With r2SCAN + SOC, we obtain for electrons in the conduction band of BaScF5 in #15 (remark: The electrons are so heavy that they may hop rather than move in bands, which the calculation assumes) a S at carrier concentration 1e+18 cm⁻³ and T = 900 K of -852 uV/K, a S at carrier concentration 1e+19 cm⁻³ and T = 900 K of -654 uV/K, a S at carrier concentration 1e+20 cm⁻³ and T = 900 K of -455 uV/K and a S at carrier concentration 1e+21 cm⁻³ and T = 900 K of -254 uV/K.
With r²SCAN, we obtain for orthorhombic BIBO a √⟨u_a²⟩ of Bi at 298 K of 0.077 Å, an rms displacement of Bi along the b axis at 298 K of 0.069 Å, a r.m.s. amplitude of thermal vibration of Bi along the c-axis at T = 298 K of 0.076 Å, a √⟨u_a²⟩ of B at 298 K of 0.060 Å, an rms displacement of B along the b axis at 298 K of 0.061 Å and a r.m.s. amplitude of thermal vibration of B along the c-axis at T = 298 K of 0.059 Å.
With r²SCAN, we obtain for BaBeB5 in #99 a net magnetic moment μ of 0.00 Bohr magnetons per atom.
Calculations on KC3O5N4H in #2 with r2SCAN shifted to the HSE06 gap yield a refractive index n (λ → ∞) of 1.76, an ε_∞ of 3.11, a refractive index at 589 nm of 1.83, a long-wavelength refractive-index anisotropy of 0.309, an optical anisotropy Δn (589 nm) of 0.424 and an Abbe number of 13.
With r²SCAN, we obtain for Ca2MgAu4Zn3 in #115 a bare intraband plasma frequency ħω_p of 5.39 eV, a minimum unscreened plasma energy over polarizations of 4.77 eV, a lowest volume plasmon energy E_p of 8.26 eV, a plasmonic FOM (−Re ε/Im ε) at 633 nm of 1.7, a fraction of incident sunlight absorbed by an opaque specimen of 21 % and a visible light transmittance of a 10 nm film of 36 %.
With r²SCAN, we obtain for Ta5Al in C2/m (at 6 GPa) an atomic volume of 17.2 Å3/atom.
Calculations on high-temperature germanium disulphide with r2SCAN+rVV10 yield a m_e* of 0.90 m_0.
With r2SCAN+rVV10, we obtain for BaMnSi in #129 a mean Bader atomic volume of barium of 30.1 Å3, a mean Bader atomic volume of manganese of 15.3 Å3 and a mean Bader atomic volume of silicon of 31.0 Å3.